Calculated properties

formula; space group; method; result
Fe7Nb5Ta; R3m; PBEsol; conventional cell volume (hexagonal axes, 39 atoms) 526.0 Å³
AsAuV6; Pm-3; r2SCAN; "unit cell volume (Z = 1) 113.0 Å³; volume per atom 14.12 Å³"